Simulation summary

r²SCAN+U gives Ba$_3$HgMn$_4$O$_{32}$S$_8$ (#1) a magnetic moment of 10.00 μB/formula unit.